Cd(VO)2(PO4)2 [Fdd2] was studied in r2SCAN+U, where its cell volume V equals 1313 Å³ and its number of formula units Z equals 8. Within r2SCAN meta-GGA, Ta4MnC3 [P6_3/mmc] is found to have a conventional cell volume (Z = 2) of 206.7 Å³.